Calculated properties

Within r2SCAN, beta-pentalithium aluminate is found to have a modulus of rigidity of 56 GPa and an E of 139 GPa.
AuAgBa (space group No. 187) was studied in r2SCAN, where its modulus of rigidity equals 17.8 GPa, its E equals 47.0 GPa, its negative ratio of transverse to axial strain equals 0.32, its ρ_calc equals 8.46 g/cm3, its incompressibility K equals 41.0 GPa and its elastic anisotropy index Aᵁ equals 0.39.
Within r2SCAN, Ga₅AgRh₄ (space group No. 123) is found to have a modulus of rigidity of 43.3 GPa, an E of 119 GPa, a negative ratio of transverse to axial strain of 0.38, a ρ_calc of 10.1 g/cm3, an incompressibility K of 159 GPa and an elastic anisotropy index Aᵁ of 0.46.
Ta2Co3Ni3 (space group Pmmm) was studied in r2SCAN, where its modulus of rigidity equals 127 GPa, its E equals 326 GPa, its negative ratio of transverse to axial strain equals 0.28, its ρ_calc equals 12.5 g/cm3, its incompressibility K equals 251 GPa and its elastic anisotropy index Aᵁ equals 0.41.
Within r2SCAN, Zr₃ScO₃N₃ (space group No. 148) is found to have a modulus of rigidity of 90 GPa and an E of 234 GPa.
Nb5Ga (space group Cmmm) was studied in r2SCAN, where its modulus of rigidity equals 54 GPa and its E equals 147 GPa.
MgWO₆Te (space group No. 146) was studied in r2SCAN+rVV10, where its modulus of rigidity equals 32.9 GPa, its E equals 80.1 GPa, its negative ratio of transverse to axial strain equals 0.22, its ρ_calc equals 5.76 g/cm3, its incompressibility K equals 43.2 GPa and its elastic anisotropy index Aᵁ equals 1.6.
Within r2SCAN, In₃Zn₃Ti₂ (space group No. 47) is found to have a modulus of rigidity of 60.0 GPa, an E of 150 GPa, a negative ratio of transverse to axial strain of 0.25, a ρ_calc of 7.54 g/cm3, an incompressibility K of 98.8 GPa and an elastic anisotropy index Aᵁ of 0.01.
perovskite sodium magnesium hydride was studied in r2SCAN, where its modulus of rigidity equals 30.9 GPa, its E equals 74.0 GPa, its negative ratio of transverse to axial strain equals 0.20, its ρ_calc equals 1.52 g/cm3, its incompressibility K equals 40.6 GPa and its elastic anisotropy index Aᵁ equals 0.14.
BiMn₂O₆As (space group No. 62) was studied in r2SCAN+U, where its modulus of rigidity equals 33.9 GPa, its E equals 90.4 GPa, its negative ratio of transverse to axial strain equals 0.33, its ρ_calc equals 5.82 g/cm3, its incompressibility K equals 85.4 GPa and its elastic anisotropy index Aᵁ equals 0.87.
C13H15BrO3 (space group P21) was studied in r2SCAN+rVV10, where its modulus of rigidity equals 4.7 GPa, its E equals 12.3 GPa, its negative ratio of transverse to axial strain equals 0.32, its ρ_calc equals 1.61 g/cm3, its incompressibility K equals 9.7 GPa and its elastic anisotropy index Aᵁ equals 4.1.
Cu₄Ca₃O₇ (space group No. 65) was studied in r2SCAN+U, where its modulus of rigidity equals 57 GPa and its E equals 150 GPa.
Within r2SCAN, VNa₅O₅ (space group No. 57) is found to have a modulus of rigidity of 28.6 GPa, an E of 72.2 GPa, a negative ratio of transverse to axial strain of 0.26, a ρ_calc of 2.72 g/cm3, an incompressibility K of 50.7 GPa and an elastic anisotropy index Aᵁ of 0.22.
Within r2SCAN+rVV10, pašavaite (Pb₂Pd₃Te₂) is found to have a modulus of rigidity of 21 GPa and an E of 55 GPa.
Within r2SCAN, MgRu2Al3 (space group P4/mmm) is found to have a modulus of rigidity of 93.2 GPa, an E of 225 GPa, a negative ratio of transverse to axial strain of 0.21, a ρ_calc of 5.78 g/cm3, an incompressibility K of 122 GPa and an elastic anisotropy index Aᵁ of 0.79.
Within r2SCAN+rVV10, SrGa2BiAs (space group C2/m) is found to have a modulus of rigidity of 31 GPa and an E of 77 GPa.
Zn₃YN₃ (space group No. 194) was studied in r2SCAN, where its modulus of rigidity equals 89.0 GPa, its E equals 224 GPa, its negative ratio of transverse to axial strain equals 0.26, its ρ_calc equals 6.30 g/cm3, its incompressibility K equals 156 GPa and its elastic anisotropy index Aᵁ equals 0.12.
Within r2SCAN+rVV10, La4GaTe2Se (space group P2/m) is found to have a modulus of rigidity of 30.6 GPa, an E of 78.3 GPa, a negative ratio of transverse to axial strain of 0.28, a ρ_calc of 6.26 g/cm3, an incompressibility K of 58.7 GPa and an elastic anisotropy index Aᵁ of 2.3.
Within r2SCAN, W₅V₆Ti (space group No. 71) is found to have a modulus of rigidity of 63 GPa.
Within r2SCAN, L11 PtPd is found to have a modulus of rigidity of 59.4 GPa, an E of 164 GPa, a negative ratio of transverse to axial strain of 0.38, a ρ_calc of 16.6 g/cm3, an incompressibility K of 230 GPa and an elastic anisotropy index Aᵁ of 0.92.
Within r2SCAN+U+rVV10, chromium pentafluoride (CrF₅) (space group No. 4) is found to have a modulus of rigidity of 10.2 GPa, an E of 24.9 GPa, a negative ratio of transverse to axial strain of 0.22, a ρ_calc of 3.20 g/cm3, an incompressibility K of 14.3 GPa and an elastic anisotropy index Aᵁ of 0.56.
InGa3N4 (space group P3m1) was studied in r2SCAN, where its modulus of rigidity equals 90.9 GPa, its E equals 233 GPa, its negative ratio of transverse to axial strain equals 0.28, its ρ_calc equals 6.37 g/cm3, its incompressibility K equals 176 GPa and its elastic anisotropy index Aᵁ equals 0.20.
CoNbTe5 (space group Cmcm) was studied in r2SCAN+rVV10, where its modulus of rigidity equals 21.2 GPa, its E equals 54.4 GPa, its negative ratio of transverse to axial strain equals 0.28, its ρ_calc equals 7.21 g/cm3, its incompressibility K equals 37.3 GPa and its elastic anisotropy index Aᵁ equals 3.9.
Sr2LaZn (space group P4mm) was studied in r2SCAN, where its modulus of rigidity equals 14.0 GPa, its E equals 34.4 GPa, its negative ratio of transverse to axial strain equals 0.23, its ρ_calc equals 4.01 g/cm3, its incompressibility K equals 20.8 GPa and its elastic anisotropy index Aᵁ equals 0.17.
Within r2SCAN+rVV10, In₄ZnON₄ (space group No. 160) is found to have a modulus of rigidity of 50 GPa and an E of 135 GPa.
C₈H₅BrO₄ (space group No. 2) was studied in r2SCAN+rVV10, where its modulus of rigidity equals 9.7 GPa, its E equals 24.8 GPa, its negative ratio of transverse to axial strain equals 0.29, its ρ_calc equals 2.14 g/cm3, its incompressibility K equals 13.7 GPa and its elastic anisotropy index Aᵁ equals 6.2.
Within r2SCAN, Ni₁₇Ti₆Si₇ (space group No. 225) is found to have a modulus of rigidity of 106 GPa and an E of 274 GPa.
CeRbTe₂ (space group No. 166) was studied in r2SCAN+rVV10, where its modulus of rigidity equals 16.5 GPa, its E equals 41.5 GPa, its negative ratio of transverse to axial strain equals 0.26, its ρ_calc equals 5.02 g/cm3, its incompressibility K equals 28.6 GPa and its elastic anisotropy index Aᵁ equals 1.1.
Within r2SCAN, Fe₁₁WLa (space group No. 44) is found to have a modulus of rigidity of 70.7 GPa, an E of 180 GPa, a negative ratio of transverse to axial strain of 0.27, a ρ_calc of 8.65 g/cm3, an incompressibility K of 131 GPa and an elastic anisotropy index Aᵁ of 0.09.
Within r2SCAN, IrRu (space group No. 51) is found to have a modulus of rigidity of 175 GPa, an E of 451 GPa, a negative ratio of transverse to axial strain of 0.29, a ρ_calc of 17.6 g/cm3, an incompressibility K of 361 GPa and an elastic anisotropy index Aᵁ of 0.48.
Within r2SCAN, Cr₆ScGe₆ (space group No. 38) is found to have a modulus of rigidity of 86.7 GPa, an E of 197 GPa, a negative ratio of transverse to axial strain of 0.14, a ρ_calc of 6.66 g/cm3, an incompressibility K of 87.6 GPa and an elastic anisotropy index Aᵁ of 0.15.
Within r2SCAN+rVV10, Sn₄PbTe₅ (space group No. 139) is found to have a modulus of rigidity of 31 GPa and an E of 75 GPa.